formula & space group & system & method & conductivity mass with 10²⁰ electrons per cm³ at 900 K [mₑ] & complexity factor with 10²⁰ electrons per cm³ at 900 K & conductivity mass with 10²⁰ holes per cm³ at 900 K [mₑ] & complexity factor with 10²⁰ holes per cm³ at 900 K & two-signed Seebeck coefficient at 900 K [μV/K] \\
\hline
Sb$_2$SeCl & #166 & temperature: 900, doping: 20 & r2SCAN & 0.48 & 0.8 & 1.30 & 0.4 & -30 \\